Computed values

## FeCa₈Ge (P4/nmm), wavelength: 555, thickness: 10
r²SCAN results
minimum plasma energy over polarizations: 0.17 eV
principal plasma energy ratio ħω_p,mid/ħω_p,max: 1
transparency bandwidth above the lowest plasmon energy: 0.00 eV
R at 555 nm: 54 %
plasmonic figure of merit −ε′/ε″ at 555 nm: 0.66
lightness index L*: 79

## Ti₇O₈N₃ (C2/m)
r²SCAN results
minimum plasma energy over polarizations: 0.88 eV
principal plasma energy ratio ħω_p,mid/ħω_p,max: 0.60
flat-surface absorptance averaged over the solar spectrum: 65 %
light transmittance τ_v of a layer of thickness 200 nm under daylight illumination: 9 %
plasmonic figure of merit −ε′/ε″ at 555 nm: 0.00
R at 555 nm: 13 %